When I4/mmm WSi2(001) on Pm-3m BaSnO3(100) is calculated with r2SCAN+rVV10, the smallest cross-interface atomic separation is 1.65 angstrom and the interface dipole potential is 0.86 eV.
We ran r2SCAN+rVV10 on P6/mmm YSi2(10-10) on Ia-3d Y3Al5O12(100) and found that its smallest cross-interface atomic separation is 1.70 angstrom and its interface dipole potential is 1.66 eV.
When Fm-3m Ag(111) on Ama2 Sr2GeSe4(010) is calculated with r2SCAN+rVV10, the smallest cross-interface atomic separation is 2.70 angstrom and the interface dipole potential is 1.23 eV.
We ran r2SCAN+rVV10 on P6_3/mcm Nb5N6(0001)/P6_3/mmc BaAgP(0001) and found that its smallest cross-interface atomic separation is 2.51 angstrom and its interface dipole potential is 2.22 eV.
We ran r2SCAN+rVV10 on P6_422 TaSi2(0001)/R-3c GaF3(0001) and found that its smallest cross-interface atomic separation is 1.66 angstrom and its interface dipole potential is -3.17 eV.
When I4/mmm TiAl3(101)/P2_12_12_1 ZnO2H2(001) is calculated with r2SCAN+rVV10, the smallest cross-interface atomic separation is 1.86 angstrom and the interface dipole potential is -0.0164 eV.
We ran r2SCAN+rVV10 on P-62m TaN(11-20)/Im-3m Ir3Ge7(100) and found that its smallest cross-interface atomic separation is 1.94 angstrom.
We ran r2SCAN+rVV10 on I4/mcm Ta2Ni(101)/Fddd SrN6(011) and found that its smallest cross-interface atomic separation is 1.91 angstrom and its interface dipole potential is -0.346 eV.
When P-62m TaN(11-20)/Fm-3m PbSe(100) is calculated with r2SCAN+rVV10, the smallest cross-interface atomic separation is 2.61 angstrom.
When Fm-3m GdSb(100)/R-3m NaRhO2(10-14) is calculated with r2SCAN+rVV10, the smallest cross-interface atomic separation is 2.30 angstrom and the interface dipole potential is 0.48 eV.
We ran r2SCAN+rVV10 on Pbca PdSe2(001)/F-43m InP(100) and found that its smallest cross-interface atomic separation is 2.40 angstrom and its interface dipole potential is -1.28 eV.
When Fdd2 Y3Ge5(010)/P3_221 SiO2(10-10) is calculated with r2SCAN+rVV10, the smallest cross-interface atomic separation is 2.16 angstrom.